Q: What does r²SCAN give for SrCa2Ag2Al7 [R-3m]?
A: The wavelength of the reflectance dip is 400 nm and the reflectivity at the bottom of the spectral dip is 53 %.

Q: What does r²SCAN give for the Fe-Co compound Fe5Co3 [Im-3m]?
A: The wavelength of the reflectance dip is 530 nm and the reflectivity at the bottom of the spectral dip is 50 %.

Task: estimate the r2SCAN+rVV10 result for barium zinc antimonide (BaZnSb2) [I4/mmm].
Answer: wavelength of the reflectance dip 670 nm and reflectivity at the bottom of the spectral dip 27 %

Q: What does r²SCAN give for the Mg-Ag-Zn compound MgAg2Zn [Fm-3m]?
A: The wavelength of the reflectance dip is 540 nm and the reflectivity at the bottom of the spectral dip is 36 %.